1. Fe<sub>3</sub>Pd (space group P4/mmm): r2SCAN meta-GGA volume of the unit cell 51.24 Å³, number of atoms in the cell 4
2. SrCaNI (space group P-3m1): PET-OMat-S (machine-learned potential) unit cell volume (8 atoms) 201.9 Å³